Simulation summary

According to hybrid DFT (HSE06), C6H5O4N3 in P21/c has a calculated electronic band gap of 2.7 eV.
According to hybrid DFT (HSE06), cubic boracite Mg$_{3}$B$_{7}$O$_{13}$Cl has a calculated electronic band gap of 8.0 eV.
According to DFT (r2SCAN), orthorhombic ScMg$_{2}$In in Cmcm, orthorhombic has a calculated electronic band gap of 0.0 eV.
At the DD-RSH-CAM level, tetragonal Cs$_{2}$MgH$_{4}$ in I4/mmm, tetragonal (uniaxial [100] strain of +1.6%, laterally clamped) shows a calculated electronic band gap of 5.1 eV.
At the hybrid DFT (HSE06) level, Pa2AmO7 in R-3m shows a calculated electronic band gap of 2.2 eV.
At the r2SCAN+rVV10 level, KBa7Bi2SbTe3 in P1 shows a calculated electronic band gap of 1.4 eV.
According to hybrid DFT (HSE06), orthorhombic LuAuOS in Cmme, orthorhombic has a calculated electronic band gap of 0.9 eV.
According to hybrid DFT (HSE06), monoclinic Ti$_{3}$VB$_{4}$ in Cm, monoclinic has a calculated electronic band gap of 0.0 eV.
At the DFT (PBEsol) level, tetragonal CeLi$_{2}$In in P4/mmm, tetragonal shows a calculated electronic band gap of 0.0 eV.
At the DFT (r2SCAN) level, monoclinic Y$_{4}$Ni$_{2}$Ag$_{5}$ in P2/m, monoclinic shows a calculated electronic band gap of 0.0 eV.
At the DFT (PBEsol) level, tetragonal ordered Mg$_{0.5}$Hg$_{0.5}$Se in I$\bar{4}$2d, tetragonal shows a calculated electronic band gap of 0.7 eV.
At the DFT (r2SCAN) level, monoclinic BaZrV$_{2}$O$_{8}$ in C2/m, monoclinic shows a calculated electronic band gap of 3.4 eV.